RPBE+U gives wurtzite ZnTe (P6_3mc, No. 186) a unit cell volume (Z = 2) of 121.2 Å³. r²SCAN gives Li4BaSr (F-43m) a unit cell volume of 826.3 Å³ and a number of formula units Z of 4.